{"compound": "NbPt₃Si", "space_group": "Cmcm", "method": "r2SCAN meta-GGA", "cell volume V [Å³]": 313.4, "number of atoms in the cell": 20, "volume per atom [Å³]": 15.67}
{"compound": "4H-SnSe₂", "method": "r2SCAN+D3(BJ)", "cell volume (Z = 2) [Å³]": 157.3}
{"compound": "Ge₂STe", "space_group": "R-3m", "method": "PET-OMat-S (machine-learned potential)", "volume of the conventional unit cell (hexagonal axes) [Å³]": 281.3, "number of formula units Z": 3}
{"compound": "PdSO₄", "space_group": "C2/c", "method": "DFT (PBEsol)", "cell volume (24 atoms) [Å³]": 347.4}